Computed values

Sc2O2Te (P-3m1) by HSE06 (remark: doubtful) -> computed minimum direct band gap 1.135 eV
LiPoO2Br (P2_1/m) by HSEsol -> computed minimum direct band gap 4.405 eV